{"formula": "Y8BSe4S3", "sg": "No. 166", "xc": "r2SCAN meta-GGA", "g(E_F) [per eV per atom]": 0.28}
{"formula": "HfRh3Si2", "sg": "No. 12", "xc": "r2SCAN meta-GGA", "g(E_F) [per eV per atom]": 0.47}
{"formula": "Ti2CoAs", "sg": "No. 11", "xc": "r2SCAN meta-GGA", "g(E_F) [per eV per atom]": 0.64}
{"formula": "Sc5AgIn4", "sg": "No. 123", "xc": "r2SCAN meta-GGA", "g(E_F) [per eV per atom]": 0.61}
{"formula": "TaP3", "sg": "No. 44", "xc": "r2SCAN meta-GGA", "g(E_F) [per eV per atom]": 0.091}
{"formula": "LaAuAl", "sg": "No. 44", "xc": "r2SCAN meta-GGA", "g(E_F) [per eV per atom]": 0.52}
{"formula": "Ca2Pd3Ga4Al", "sg": "No. 115", "xc": "r2SCAN meta-GGA", "g(E_F) [per eV per atom]": 0.44}
{"formula": "Mn7Pd9", "sg": "No. 139", "xc": "r2SCAN meta-GGA", "g(E_F) [per eV per atom]": 0.25}
{"formula": "PtBiSb", "sg": "P213", "xc": "r2SCAN meta-GGA", "g(E_F) [per eV per atom]": 0.18}
{"formula": "Mn3Ni12Si", "sg": "No. 123", "xc": "r2SCAN meta-GGA", "g(E_F) [per eV per atom]": 0.52}
{"formula": "Ba2ScPd4Sb3", "sg": "P-4m2", "xc": "r2SCAN meta-GGA", "g(E_F) [per eV per atom]": 0.48}
{"formula": "Zr3Tc2Cu", "sg": "No. 123", "xc": "r2SCAN meta-GGA", "g(E_F) [per eV per atom]": 0.73}
{"formula": "Sc4FeAg3", "sg": "P4/mmm", "xc": "r2SCAN meta-GGA", "g(E_F) [per eV per atom]": 0.86}
{"formula": "Sc2Pd3In5", "sg": "No. 36", "xc": "r2SCAN meta-GGA", "g(E_F) [per eV per atom]": 0.49}
{"formula": "Ca2PdAl3", "sg": "No. 166", "xc": "r2SCAN meta-GGA", "g(E_F) [per eV per atom]": 0.47}
{"formula": "Pt3AuB", "sg": "No. 12", "xc": "r2SCAN meta-GGA", "g(E_F) [per eV per atom]": 0.30}
{"formula": "Zr7Ta", "sg": "No. 225", "xc": "r2SCAN meta-GGA", "g(E_F) [per eV per atom]": 1.33}
{"formula": "LaZr2Ga2", "sg": "No. 139", "xc": "r2SCAN meta-GGA", "g(E_F) [per eV per atom]": 0.74}
{"formula": "Co5PtS8", "sg": "No. 216", "xc": "r2SCAN meta-GGA", "g(E_F) [per eV per atom]": 0.36}
{"formula": "ZrNb3Rh6", "sg": "P21/m", "xc": "r2SCAN meta-GGA", "g(E_F) [per eV per atom]": 0.68}
{"formula": "NaLi4Cu3F12", "sg": "No. 204", "xc": "r2SCAN meta-GGA", "g(E_F) [per eV per atom]": 0.76}
{"formula": "Au6ZnSn2", "sg": "No. 65", "xc": "r2SCAN meta-GGA", "g(E_F) [per eV per atom]": 0.36}
{"formula": "Mn2PuSe4", "sg": "No. 63", "xc": "r2SCAN meta-GGA", "g(E_F) [per eV per atom]": 0.47}
{"formula": "Ag2TaF8", "sg": "No. 12", "xc": "r2SCAN+rVV10", "g(E_F) [per eV per atom]": 0.11}
{"formula": "MgNiIn", "sg": "No. 70", "xc": "r2SCAN meta-GGA", "g(E_F) [per eV per atom]": 0.25}
{"formula": "YSc2Mg6", "sg": "No. 191", "xc": "r2SCAN meta-GGA", "g(E_F) [per eV per atom]": 0.76}
{"formula": "Ni2Pd5Au2", "sg": "No. 2", "xc": "r2SCAN meta-GGA", "g(E_F) [per eV per atom]": 0.65}
{"formula": "Pd8As2P", "sg": "No. 12", "xc": "r2SCAN meta-GGA", "g(E_F) [per eV per atom]": 0.28}
{"formula": "I", "sg": "No. 71", "xc": "r2SCAN+rVV10", "g(E_F) [per eV per atom]": 0.47}
{"formula": "Ca2LaAl6", "sg": "P6/mmm", "xc": "r2SCAN meta-GGA", "g(E_F) [per eV per atom]": 0.46}
{"formula": "Sc6GeTe2", "sg": "No. 62", "xc": "r2SCAN meta-GGA", "g(E_F) [per eV per atom]": 0.64}
{"formula": "PbYb2Se4", "sg": "No. 62", "xc": "r2SCAN+rVV10", "g(E_F) [per eV per atom]": 0.70}